double perovskite Sr$_2$ZnWO$_6$ in #14, gap: HSE06, wavelength: 589, thickness: 500 by r2SCAN with independent particles and HSE06's gap, where absorption reaches 1 per μm (remark: by direct transitions alone, 0.20 eV above the indirect gap) -> absorption onset (α = 1 μm⁻¹) 4.81 eV